First-principles data

| Formula | Space group | Method | Lowest zone-center optical phonon frequency (negative if imaginary) [cm^-1] | Average lattice thermal conductivity at 300 K [W m-1 K-1] | Isotropic average of the lattice thermal conductivity tensor at 300 K in the absence of isotopic disorder [W m-1 K-1] |
|---|---|---|---|---|---|
| B2NP | Pmn21 | PET-OMat-S (machine-learned potential) | 236.0 | 66.14 | 70.00 |